First-principles data

LaYO3 [Ibca], La and Y on each other's sites, charge: 0 / r2SCAN meta-GGA / energy to exchange two nearby atoms -0.12 eV
CdInAsS [R3m], Cd and In on each other's sites, charge: 0 / r²SCAN+rVV10 / energy to exchange two nearby atoms 0.66 eV
La5Al3 [I4/mcm], Al and La on each other's sites, charge: 0 / r2SCAN meta-GGA / energy to exchange two nearby atoms 0.53 eV
Pd5InSe [P4/mmm], In and Pd on each other's sites, charge: 0 / r2SCAN meta-GGA / energy to exchange two nearby atoms 2.01 eV